crystal, theory, result
B1 NaH, PBEsol+D3(BJ), cell volume 102.5 Å³; number of formula units Z 4
CdI2-type PtO2, r²SCAN+D4, cell volume (3 atoms) 34.77 Å³